Simulation summary

1. cubic Ir₂CuAl (space group Fm-3m): HSE cell volume (Z = 4) 210.0 Å³
2. rhombohedral PtNi₃ (space group R-3m): r²SCAN+rVV10 unit cell volume (hexagonal axes) 141.2 Å³, number of formula units Z 3, volume per atom 11.76 Å³